First-principles data

We ran r2SCAN on Ga2AgSc (P4/mmm) and found that its electric field gradient V_zz at Ga is 6.84 ×10²¹ V/m², its η_Q(Ga) is 0.15, its Ga quadrupolar coupling magnitude is 28.3 MHz and its highest Ga NQR frequency is 14.2 MHz.
When TiGaCs2Br6 (Immm) is calculated with r2SCAN+U+rVV10, the electric field gradient V_zz at Cs is -0.64 ×10²¹ V/m², the η_Q(Cs) is 0.50, the Cs quadrupolar coupling magnitude is 0.053 MHz, the highest Cs NQR frequency is 0.011 MHz, the electric field gradient V_zz at Ga is -0.33 ×10²¹ V/m² and the η_Q(Ga) is 0.05.
When PdGeO4 (C2/m) is calculated with r2SCAN+rVV10, the electric field gradient V_zz at Ge is 6.41 ×10²¹ V/m², the η_Q(Ge) is 0.20, the Ge quadrupolar coupling magnitude is 30.4 MHz and the highest Ge NQR frequency is 5.04 MHz.
We ran r2SCAN on Ba2AgGa (P4/mmm) and found that its electric field gradient V_zz at Ga is 3.62 ×10²¹ V/m², its η_Q(Ga) is 0.00, its Ga quadrupolar coupling magnitude is 14.9 MHz and its highest Ga NQR frequency is 7.47 MHz.
When AuCoTe4 (P2/m) is calculated with r2SCAN+rVV10, the electric field gradient V_zz at Co is 2.13 ×10²¹ V/m², the η_Q(Co) is 0.68, the Co quadrupolar coupling magnitude is 21.6 MHz and the highest Co NQR frequency is 4.41 MHz.
We ran r2SCAN on NiMgP (P4/nmm) and found that its electric field gradient V_zz at Mg is -1.17 ×10²¹ V/m², its η_Q(Mg) is 0.00, its Mg quadrupolar coupling magnitude is 5.64 MHz, its highest Mg NQR frequency is 1.69 MHz, its electric field gradient V_zz at Ni is 1.91 ×10²¹ V/m² and its η_Q(Ni) is 0.00.
When Nb4Hf2C3P3 (C2/c) is calculated with r2SCAN, the electric field gradient V_zz at Hf is -6.67 ×10²¹ V/m², the η_Q(Hf) is 0.20, the Hf quadrupolar coupling magnitude is 543 MHz and the highest Hf NQR frequency is 116 MHz.
We ran r2SCAN on Al2Fe8Si (C2/m) and found that its electric field gradient V_zz at Al is 0.51 ×10²¹ V/m², its η_Q(Al) is 0.72, its Al quadrupolar coupling magnitude is 1.79 MHz, its highest Al NQR frequency is 0.497 MHz, its electric field gradient V_zz at Si is 1.10 ×10²¹ V/m² and its η_Q(Si) is 0.50.